First-principles data

With r2SCAN with HSE06 band edges, we obtain for F on O's site in Sr2CuO2Br (space group R-3m) (in the growth that favours it most) a formation energy with Fermi level in mid gap of 1.97 eV.